formula, space group, theory, result
NbFeIrZn, F4̄3m, r²SCAN, "electrons per atom (filled shells, Zn 3d) 9.9; band centre from the Fermi level (filled shells, Zn 3d) -7.31 eV"
NiPdTeO6, P42nm, r2SCAN+U, "electrons per atom (filled shells, Te 5p) 1.3; band centre from the valence band top (filled shells, Te 5p) -6.09 eV; electrons per atom (filled shells, O 2p) 5.0; band centre from the valence band top (filled shells, O 2p) -3.34 eV"
C₂₂H₁₈, P1̄, r2SCAN+rVV10, "electrons per atom (filled shells, C 2p) 3.0; band centre from the valence band top (filled shells, C 2p) -4.62 eV; electrons per atom (filled shells, H 1s) 0.7; band centre from the valence band top (filled shells, H 1s) -6.19 eV"
Ca₅Ag₂Sn, I4/mcm, r²SCAN, "electrons per atom (filled shells, Ag 4d) 9.9; band centre from the Fermi level (filled shells, Ag 4d) -5.10 eV; electrons per atom (filled shells, Sn 5s) 1.8; band centre from the Fermi level (filled shells, Sn 5s) -7.10 eV; electrons per atom (filled shells, Sn 5p) 4.4; band centre from the Fermi level (filled shells, Sn 5p) -1.67 eV"
K2Zn2Be3F12, P213, r²SCAN, "electrons per atom (filled shells, K 3p) 6.0; band centre from the valence band top (filled shells, K 3p) -10.41 eV; electrons per atom (filled shells, Zn 3d) 10; band centre from the valence band top (filled shells, Zn 3d) -2.33 eV; electrons per atom (filled shells, F 2p) 5.7; band centre from the valence band top (filled shells, F 2p) -2.41 eV"
KAsSe₂, Cc, r2SCAN+rVV10, "electrons per atom (filled shells, K 3p) 6.0; band centre from the valence band top (filled shells, K 3p) -13.01 eV; electrons per atom (filled shells, As 4s) 1.8; band centre from the valence band top (filled shells, As 4s) -10.34 eV; electrons per atom (filled shells, As 4p) 2.9; electrons per atom (filled shells, Se 4p) 4.6"
PbSn3Te4, Pm-3m, r2SCAN+rVV10, "electrons per atom (filled shells, Te 5s) 1.8; band centre from the valence band top (filled shells, Te 5s) -11.77 eV; electrons per atom (filled shells, Te 5p) 4.3; band centre from the valence band top (filled shells, Te 5p) -3.21 eV"
Ag₅PTe₆, C2/m, r2SCAN+rVV10, "electrons per atom (filled shells, Ag 4d) 9.8; band centre from the Fermi level (filled shells, Ag 4d) -4.59 eV; electrons per atom (filled shells, P 3p) 3.2; band centre from the Fermi level (filled shells, P 3p) -4.21 eV; electrons per atom (filled shells, Te 5s) 1.9; band centre from the Fermi level (filled shells, Te 5s) -11.39 eV"
NbNiIr₂, P4/mmm, r²SCAN, "electrons per atom (filled shells, Nb 4d) 4.2; band centre from the Fermi level (filled shells, Nb 4d) -3.89 eV; electrons per atom (filled shells, Ni 3d) 8.7; band centre from the Fermi level (filled shells, Ni 3d) -2.30 eV; electrons per atom (filled shells, Ir 5d) 7.9; band centre from the Fermi level (filled shells, Ir 5d) -3.60 eV"
Fe₅IrAl₆, Cmmm, r²SCAN, "electrons per atom (filled shells, Fe 3d) 6.9; band centre from the Fermi level (filled shells, Fe 3d) -2.33 eV; electrons per atom (filled shells, Ir 5d) 8.2; band centre from the Fermi level (filled shells, Ir 5d) -3.63 eV; electrons per atom (filled shells, Al 3p) 2.4; band centre from the Fermi level (filled shells, Al 3p) -4.31 eV"
ScNiIrSn, F4̄3m, r²SCAN, "electrons per atom (filled shells, Sc 3d) 2.0; band centre from the Fermi level (filled shells, Sc 3d) -2.84 eV; electrons per atom (filled shells, Ni 3d) 8.9; band centre from the Fermi level (filled shells, Ni 3d) -2.27 eV; electrons per atom (filled shells, Ir 5d) 8.2; band centre from the Fermi level (filled shells, Ir 5d) -3.12 eV"
Ir₃Pd, I4/mmm, r²SCAN, "electrons per atom (filled shells, Ir 5d) 7.8; band centre from the Fermi level (filled shells, Ir 5d) -3.57 eV; electrons per atom (filled shells, Pd 4d) 9.1; band centre from the Fermi level (filled shells, Pd 4d) -3.94 eV"
CoAuTe4, C2/m, r2SCAN+rVV10, "electrons per atom (filled shells, Co 3d) 8.0; band centre from the Fermi level (filled shells, Co 3d) -1.80 eV; electrons per atom (filled shells, Au 5d) 9.5; band centre from the Fermi level (filled shells, Au 5d) -4.94 eV; electrons per atom (filled shells, Te 5s) 1.9; band centre from the Fermi level (filled shells, Te 5s) -11.67 eV"
C₁₂H₇Cl₄NO₂S, P1̄, r2SCAN+rVV10, "electrons per atom (filled shells, C 2p) 2.7; band centre from the valence band top (filled shells, C 2p) -4.93 eV; electrons per atom (filled shells, H 1s) 0.6; band centre from the valence band top (filled shells, H 1s) -6.09 eV; electrons per atom (filled shells, O 2p) 4.8; band centre from the valence band top (filled shells, O 2p) -3.85 eV"
La₃Ta₂N₅S₂, I4/mmm, r²SCAN, "electrons per atom (filled shells, La 5d) 1.4; band centre from the valence band top (filled shells, La 5d) -3.05 eV; electrons per atom (filled shells, La 4f) 0.2; band centre from the valence band top (filled shells, La 4f) -1.82 eV; electrons per atom (filled shells, Ta 5d) 2.6; band centre from the valence band top (filled shells, Ta 5d) -4.03 eV"
BaAu₂In₅, C2/m, r²SCAN, "electrons per atom (filled shells, In 5p) 2.2; band centre from the Fermi level (filled shells, In 5p) -3.44 eV"
Zn₄Mn₅Te₃O₁₈, C2/c, r2SCAN+U, "electrons per atom (filled shells, Zn 3d) 9.9; band centre from the valence band top (filled shells, Zn 3d) -5.71 eV; electrons per atom (filled shells, Mn 3d) 5.2; band centre from the valence band top (filled shells, Mn 3d) -2.46 eV; electrons per atom (filled shells, Te 5s) 0.7; band centre from the valence band top (filled shells, Te 5s) -10.98 eV"
Ba3Fe(BO3)3, R-3, r2SCAN+U, "electrons per atom (filled shells, Ba 5p) 5.9; band centre from the valence band top (filled shells, Ba 5p) -10.68 eV; electrons per atom (filled shells, Fe 3d) 5.6; band centre from the valence band top (filled shells, Fe 3d) -5.89 eV; electrons per atom (filled shells, B 2p) 1.1; band centre from the valence band top (filled shells, B 2p) -4.24 eV"
Ca2InAlO5, Cmc21, r²SCAN, "electrons per atom (filled shells, In 5s) 0.6; band centre from the valence band top (filled shells, In 5s) -4.78 eV; electrons per atom (filled shells, In 5p) 0.8; band centre from the valence band top (filled shells, In 5p) -2.85 eV; electrons per atom (filled shells, Al 3p) 0.7; band centre from the valence band top (filled shells, Al 3p) -3.36 eV"
monoclinic cerium disulfide, -, r²SCAN, "electrons per atom (filled shells, Ce 5d) 1.8; electrons per atom (filled shells, Ce 4f) 1.2; band centre from the Fermi level (filled shells, Ce 4f) -0.46 eV; electrons per atom (filled shells, S 3p) 4.5; band centre from the Fermi level (filled shells, S 3p) -3.53 eV"
YbCN₃H₃, P6₃/m, r²SCAN, "electrons per atom (filled shells, Yb 5d) 0.9; band centre from the Fermi level (filled shells, Yb 5d) -6.31 eV; electrons per atom (filled shells, Yb 4f) 13.9; band centre from the Fermi level (filled shells, Yb 4f) -0.15 eV; electrons per atom (filled shells, C 2p) 1.7; band centre from the Fermi level (filled shells, C 2p) -9.42 eV"
C₇H₃AsF₈N₄S₃, P1̄, r2SCAN+rVV10, "electrons per atom (filled shells, C 2p) 2.6; band centre from the valence band top (filled shells, C 2p) -4.84 eV; electrons per atom (filled shells, H 1s) 0.7; band centre from the valence band top (filled shells, H 1s) -5.35 eV; electrons per atom (filled shells, As 4s) 0.6; band centre from the valence band top (filled shells, As 4s) -11.19 eV"
Sn₂OF₂, C2/m, r2SCAN+rVV10, "electrons per atom (filled shells, Sn 5s) 1.6; band centre from the valence band top (filled shells, Sn 5s) -4.04 eV; electrons per atom (filled shells, Sn 5p) 1.1; band centre from the valence band top (filled shells, Sn 5p) -3.36 eV; electrons per atom (filled shells, O 2p) 5.0; band centre from the valence band top (filled shells, O 2p) -3.65 eV"
ScRhAu₂, P4/mmm, r²SCAN, "electrons per atom (filled shells, Sc 3d) 1.8; band centre from the Fermi level (filled shells, Sc 3d) -3.33 eV; electrons per atom (filled shells, Rh 4d) 8.5; band centre from the Fermi level (filled shells, Rh 4d) -2.37 eV; electrons per atom (filled shells, Au 5d) 9.6; band centre from the Fermi level (filled shells, Au 5d) -5.40 eV"
Zr4RhN2, Cmcm, r²SCAN, "electrons per atom (filled shells, Zr 4d) 2.7; band centre from the Fermi level (filled shells, Zr 4d) -2.66 eV; electrons per atom (filled shells, Rh 4d) 8.2; band centre from the Fermi level (filled shells, Rh 4d) -3.15 eV; electrons per atom (filled shells, N 2p) 4.1; band centre from the Fermi level (filled shells, N 2p) -4.83 eV"
La₅Au₂O₂, Fmmm, r2SCAN+rVV10, "electrons per atom (filled shells, La 5d) 2.0; band centre from the Fermi level (filled shells, La 5d) -2.22 eV; electrons per atom (filled shells, La 4f) 0.2; band centre from the Fermi level (filled shells, La 4f) -2.98 eV; electrons per atom (filled shells, Au 5d) 9.5; band centre from the Fermi level (filled shells, Au 5d) -4.96 eV"
C₉H₁₄EuN₃O₁₀S₃, P1̄, r2SCAN+rVV10, "electrons per atom (filled shells, Eu 4f) 6.2; band centre from the valence band top (filled shells, Eu 4f) -1.13 eV; electrons per atom (filled shells, C 2p) 2.2; band centre from the valence band top (filled shells, C 2p) -5.41 eV; electrons per atom (filled shells, O 2p) 4.8; band centre from the valence band top (filled shells, O 2p) -3.54 eV"
CrH2P3O10, P21/c, r2SCAN+U, "electrons per atom (filled shells, Cr 3d) 4.0; band centre from the valence band top (filled shells, Cr 3d) -2.16 eV; electrons per atom (filled shells, H 1s) 0.4; band centre from the valence band top (filled shells, H 1s) -8.35 eV; electrons per atom (filled shells, P 3p) 1.1; band centre from the valence band top (filled shells, P 3p) -6.55 eV"
VMn₂Pd₅, Pbam, r²SCAN, "electrons per atom (filled shells, V 3d) 3.7; band centre from the Fermi level (filled shells, V 3d) -1.72 eV; electrons per atom (filled shells, Mn 3d) 5.5; band centre from the Fermi level (filled shells, Mn 3d) -3.04 eV; electrons per atom (filled shells, Pd 4d) 9.4; band centre from the Fermi level (filled shells, Pd 4d) -3.12 eV"
Na₂BaU₂O₇, I4/mmm, r2SCAN+U, "electrons per atom (filled shells, O 2p) 4.8; band centre from the valence band top (filled shells, O 2p) -2.81 eV"
C₁₁H₉ClN₄OS₂, P1̄, r2SCAN+rVV10, "electrons per atom (filled shells, C 2p) 2.7; band centre from the valence band top (filled shells, C 2p) -5.25 eV; electrons per atom (filled shells, H 1s) 0.7; band centre from the valence band top (filled shells, H 1s) -6.35 eV; electrons per atom (filled shells, O 2p) 4.6; band centre from the valence band top (filled shells, O 2p) -3.78 eV"
Ti6IrC4, Cmcm, r²SCAN, "electrons per atom (filled shells, Ti 3d) 2.8; band centre from the Fermi level (filled shells, Ti 3d) -2.56 eV; electrons per atom (filled shells, Ir 5d) 8.0; band centre from the Fermi level (filled shells, Ir 5d) -3.26 eV; electrons per atom (filled shells, C 2p) 3.4; band centre from the Fermi level (filled shells, C 2p) -3.06 eV"